First-principles data

| formula | space group | method | result |
|---|---|---|---|
| ordered AgHg$_{0.5}$Zn$_{0.5}$F$_3$ | P2$_1$/c | r²SCAN | volume 14 Å³/atom |
| rubidium barium thorium oxide (Rb$_2$BaThO$_4$) | P2/m | r²SCAN | electron mass (along b) 0.58 m_e; electron mass (at 15° from the normal to the ab plane) 0.59 m_e; electron mass (at 15° from a) 0.64 m_e |